First-principles data

HgZn3S4 (P3m1) / GGA-PBEsol (remark: without LO-TO splitting) / ω_max(Γ) 338 1/cm
Ba4PBiO (I4mm), +2.25% shear strain between [100] and [001] / GGA-PBEsol (remark: without LO-TO splitting) / ω_max(Γ) 290 1/cm
TaPd2 (Immm), (100) plane strained biaxially by -2.25%, remaining dimensions unchanged / GGA-PBEsol (remark: without LO-TO splitting) / ω_max(Γ) 234 1/cm
Ag3CrF8 (C222) / r2SCAN+U (remark: has imaginary modes; without LO-TO splitting) / ω_max(Γ) 560 1/cm